Computed values

O32 Ta1 V7 Y8 (I4̄) was studied in B3LYP, where its volume of the conventional unit cell (Z = 2) equals 1170 Å³. Within r2SCAN+rVV10, Li24Zr6O19(O2)5 (P1) is found to have a unit cell volume (59 atoms) of 555.8 Å³.